Q: What does r2SCAN with HSE06 band edges give for a silicon vacancy defect (Vac_Si) in triclinic ordered Ge0.1875Si0.8125 in No. 1 (1a (0.5, 0.56, 0.81)) (remark: further charges may be stable)?
A: The free-to-bound emission linewidth at room temperature (hole capture in charge state -1) is 0.26 eV.

Q: What does r2SCAN with HSE06 band edges give for W on V's site in β-AgVO3 in Cm (site 2a at 0.42 0 0.64) (remark: further charges may be stable)?
A: The free-to-bound emission linewidth at room temperature (hole capture in charge state 0) is 0.49 eV.

Task: estimate the r2SCAN+rVV10 with HSE06 band edges result for nitrogen substituting for sulfur (N_S) in tetragonal Ga2TeS4 in No. 87 (remark: further charges may be stable).
Answer: emission linewidth at room temperature for electron capture by the 0 charge state 0.38 eV

Q: What does r2SCAN with HSE06 band edges give for Ga vacancy in ZnGaON in Pca21 (remark: further charges may be stable)?
A: The emission linewidth at room temperature for electron capture by the +3 charge state is 0.55 eV.

Task: estimate the r2SCAN+rVV10 with HSE06 band edges result for Co on Mo's site in 2H-MoS2 in P63/mmc.
Answer: emission linewidth at room temperature for electron capture by the 0 charge state 0.19 eV

Task: estimate the r2SCAN with HSE06 band edges result for Sn vacancy in SrSnV2O8 in C2/c (remark: further charges may be stable).
Answer: free-to-bound emission linewidth at room temperature (hole capture in charge state -2) 0.66 eV

Task: estimate the r2SCAN with HSE06 band edges result for a germanium-on-lithium antisite (Ge_Li) in orthorhombic lithium orthogermanate (Li4GeO4) in No. 63 (site multiplicity 8, Wyckoff letter e, coordinates 0.16 0 0) (remark: further charges may be stable).
Answer: emission linewidth at room temperature for electron capture by the +3 charge state 0.72 eV

Q: What does r2SCAN with HSE06 band edges give for interstitial H in CaV2O6 in C2/m?
A: The free-to-bound emission linewidth at room temperature (hole capture in charge state 0) is 0.71 eV.